crystal	symmetry	system	functional	remark	result
Nd4V5Si4O22	P-1	-	r2SCAN+U	-	effective density of valence states at 300 K 1.9e+20 per cm³; distance to the next valence band of its spin 0.00 eV; distance to the valence top of the other spin 2.35 eV
Ca3Se2Te	P-3m1	under 3 GPa pressure	DFT (PBEsol)	-	lowest optical phonon at the zone centre (negative if imaginary) 91.25 cm⁻¹; mean lattice thermal conductivity at 300 K 9.326 W/(m K); lattice thermal conductivity across the c axis at 300 K 9.029 W/(m K); lattice thermal conductivity along the c axis at 300 K 9.918 W/(m K); mean lattice thermal conductivity at 300 K with a single isotope of each element 9.807 W/(m K)
monolayer ZrSe2 on CoSi2(111)	-	-	r2SCAN+rVV10 with HSE06 band edges	this method failed a lab check: a barrier's change between two contacts, against spectra	electron barrier 0.304 eV; hole barrier 0.739 eV
amorphous Si40K27Al20Ge13 oxide	-	-	r2SCAN meta-GGA	a learned potential made the glass	static dielectric constant 5.650
stannite-type Cu2ZnGeS4	-	ε_biax = -1.5% in the (001) plane	CHGNet 0.3.0 (machine-learned potential)	-	lowest optical phonon at the zone centre (negative if imaginary) 54.57 cm⁻¹
spinel Cu2GeO4	I4_1/amd	-	r2SCAN shifted to the HSE06 gap	-	refractive index at 589 nm (across c) 2.20; refractive index at 589 nm (along c) 1.88
MgZn2O3	Imm2	-	HSE06 hybrid DFT	-	electronic permittivity 3.37; refractive index 1.84; birefringence 0.015; reflectance below the gap 0.087; electronic polarisability 7.47 Å³ per formula unit
ScCo2Si4	Pnma	-	r2SCAN meta-GGA	-	volume 13 Å³ per atom
Pd9AuSb2	P4/mmm	-	r2SCAN meta-GGA	-	reflectance (450 nm) 61 %; reflectance (550 nm) 65 %; reflectance (633 nm) 65 %; reflectance (650 nm) 65 %
diopside (CaMgSi2O6)	C2/c	Al substituting for Mg, in the growth limit that most favours this defect	r2SCAN with HSE06 band edges	further charges may be stable	formation energy with Fermi level at valence band top (charge +1) -4.09 eV; formation energy with Fermi level at valence band top (charge -1) 7.83 eV
CaCu4As2	R-3m	-	HSE06+SOC	-	undoped conductivity over relaxation time (a, 300 K) 200 ×10¹⁸ per Ω m s; undoped conductivity over relaxation time (a, 600 K) 190 ×10¹⁸ per Ω m s; undoped conductivity over relaxation time (a, 900 K) 190 ×10¹⁸ per Ω m s; undoped conductivity over relaxation time (c, 300 K) 140 ×10¹⁸ per Ω m s; undoped conductivity over relaxation time (c, 600 K) 140 ×10¹⁸ per Ω m s; undoped conductivity over relaxation time (c, 900 K) 140 ×10¹⁸ per Ω m s
Ca3AlSi3	C2/m	-	r2SCAN meta-GGA	-	volume 23 Å³ per atom
TiPd5Cu2	Pbam	-	r2SCAN meta-GGA	-	mean Bader charge (Ti) 1.58 e; mean Bader charge (Pd) -0.38 e; mean Bader charge (Cu) 0.15 e
PdCu3Au7	P3m1	-	r2SCAN meta-GGA	-	mean interband ε2 from 800 to 2500 nm 23
CoCuAl	I4mm	-	BEEF-vdW	-	formation energy -0.2 eV per atom
SrCu2Ga3	P6/mmm	-	r2SCAN meta-GGA	-	absorption of a small sphere in water (400 to 700 nm) 19 μm²/μm³; absorption of a small sphere in water (700 to 1350 nm) 3.7 μm²/μm³
Ti2N2BrI	Pmm2	at the lattice parameters of Hf2N2BrI	PET-OMAD-S+D3(BJ) (machine-learned potential)	-	bulk modulus 25 GPa
K2YSbTe4	P2/m	-	r2SCAN+rVV10 shifted to the HSE06 gap	-	refractive index at long wavelengths 3.00; electronic permittivity 9.00; refractive index at 589 nm 3.97; birefringence at long wavelengths 0.392; birefringence at 589 nm 1.173; onset of direct absorption at 1 per μm 1.95 eV
Ce4Mn4SiGe3	I4mm	under 20 GPa pressure	MACE-MPA-0 (machine-learned potential)	-	volume 16 Å³ per atom
Mg4CdS5	I-4m2	S vacancy, site 4f at 0 0.5 0.05, in the growth that favours it most	r2SCAN with HSE06 band edges	-	formation energy with Fermi level in mid gap 1.83 eV
Al4C2SeS	I-4	-	r2SCAN meta-GGA	-	shear modulus 71.3 GPa; Young's modulus 177 GPa; Poisson ratio 0.24; density 3.19 g/cm³; hydrostatic bulk modulus 115 GPa; universal anisotropy index 0.69
Nb14IrPd	Cmmm	-	r2SCAN meta-GGA	-	field gradient Vzz (Pd) 7.74 ×10²¹ V/m²; field gradient's asymmetry (Pd) 0.65; quadrupole coupling size (Pd) 124 MHz; highest NQR line (Pd) 34.6 MHz
GeTaTe4	Cmc21	-	r2SCAN+rVV10	-	states at the Fermi level 0.49 per eV per atom
vlodavetsite (Ca2Al(SO4)2ClF2·4H2O)	-	-	r2SCAN meta-GGA	-	electron effective mass 0.52 electron masses
BaIn2O4	P21/m	K on Ba's site, in the growth that favours it most	r2SCAN with HSE06 band edges	further charges may be stable	formation energy with Fermi level at valence band top (charge +1) 2.36 eV; formation energy with Fermi level at valence band top (charge 0) 1.67 eV; formation energy with Fermi level at valence band top (charge -1) 2.45 eV
OsSe2Cl12	Fdd2	-	r2SCAN+rVV10	-	electron effective mass 12.00 electron masses
amorphous Zn31Sn30In29Ga10 oxide	-	-	r2SCAN+rVV10	a learned potential made the glass	density 6.39 g/cm³
Hf4GeSb7	Pm	121Sb Mössbauer spectrum	r2SCAN meta-GGA	-	mean isomer shift against InSb 0.20 mm/s
C5H3CdN5O2	P2_1/c	-	r2SCAN+rVV10	-	field gradient Vzz (Cd) 6.03 ×10²¹ V/m²; field gradient's asymmetry (Cd) 0.51
TiNb5C5	C2/m	-	r2SCAN meta-GGA	-	states at the Fermi level per eV per atom of its element (Ti 3d) 0.33; states at the Fermi level per eV per atom of its element (Nb 4d) 0.53; states at the Fermi level per eV per atom of its element (C 2p) 0.12
SrCuScS3	Cmcm	S vacancy, 8f (0, 0.37, 0.56), growth conditions giving the lowest defect formation energy	r2SCAN with HSE06 band edges	further charges may be stable	formation energy with Fermi level at valence band top (charge +2) 0.36 eV; formation energy with Fermi level at valence band top (charge +1) 1.41 eV; formation energy with Fermi level at valence band top (charge 0) 2.65 eV
Ba3P14	P2_1/c	-	r2SCAN meta-GGA	-	vibrational free energy (50 K) 43 meV/atom; vibrational free energy (100 K) 39 meV/atom; vibrational free energy (200 K) 22 meV/atom; vibrational free energy (298 K) -5 meV/atom; vibrational free energy (600 K) -127 meV/atom; vibrational free energy (1000 K) -347 meV/atom